Calculated properties

1. Ba2MgAsP (Cmc2_1): r²SCAN+rVV10 and r²SCAN Raman shift Δν̃ of the most intense peak 86 cm-1, Raman peak area percent (strongest line) 32, Raman scattering efficiency S of the strongest mode 1300 ×10⁻⁹ per cm per sr, total Raman scattering efficiency S 3900 ×10⁻⁹ per cm per sr, ⟨ε∞⟩ 7.81
2. langasite-type Ba3Ga3TaSi2O14: DFT-r2SCAN Raman shift Δν̃ of the most intense peak 509 cm-1, Raman peak area percent (strongest line) 19, Raman scattering efficiency S of the strongest mode 37 ×10⁻⁹ per cm per sr, total Raman scattering efficiency S 200 ×10⁻⁹ per cm per sr, ⟨ε∞⟩ 3.31
3. GaAlO3 (Pna2_1): DFT-r2SCAN Raman shift Δν̃ of the most intense peak 433 cm-1, Raman peak area percent (strongest line) 9, Raman scattering efficiency S of the strongest mode 4.7 ×10⁻⁹ per cm per sr, total Raman scattering efficiency S 53 ×10⁻⁹ per cm per sr, ⟨ε∞⟩ 3.43
4. ordered MgTe0.5S0.5 (P3m1): r²SCAN+rVV10 and r²SCAN Raman shift Δν̃ of the most intense peak 244 cm-1, Raman peak area percent (strongest line) 64, Raman scattering efficiency S of the strongest mode 200 ×10⁻⁹ per cm per sr, total Raman scattering efficiency S 310 ×10⁻⁹ per cm per sr, ⟨ε∞⟩ 4.50
5. Sr2SiSe4 (Ama2): r²SCAN+rVV10 and r²SCAN Raman shift Δν̃ of the most intense peak 218 cm-1, Raman peak area percent (strongest line) 45, Raman scattering efficiency S of the strongest mode 850 ×10⁻⁹ per cm per sr, total Raman scattering efficiency S 1900 ×10⁻⁹ per cm per sr, ⟨ε∞⟩ 5.09
6. KLaSi(CN2)4 (P2_12_12): DFT-r2SCAN Raman shift Δν̃ of the most intense peak 2191 cm-1, Raman peak area percent (strongest line) 19, Raman scattering efficiency S of the strongest mode 180 ×10⁻⁹ per cm per sr, total Raman scattering efficiency S 960 ×10⁻⁹ per cm per sr, ⟨ε∞⟩ 3.05
7. ordered Sc0.125Ga0.875N (Cm): DFT-r2SCAN Raman shift Δν̃ of the most intense peak 711 cm-1, Raman peak area percent (strongest line) 11, Raman scattering efficiency S of the strongest mode 28 ×10⁻⁹ per cm per sr, total Raman scattering efficiency S 270 ×10⁻⁹ per cm per sr, ⟨ε∞⟩ 5.61
8. La2Cu2O2TeSe (P4mm): DFT-r2SCAN Raman shift Δν̃ of the most intense peak 101 cm-1, Raman peak area percent (strongest line) 31, Raman scattering efficiency S of the strongest mode 630 ×10⁻⁹ per cm per sr, total Raman scattering efficiency S 2000 ×10⁻⁹ per cm per sr, ⟨ε∞⟩ 7.58